Simulation summary

PdAuSb2 [P-3m1] by r2SCAN -> conventional cell volume (4 atoms) 89.08 Å³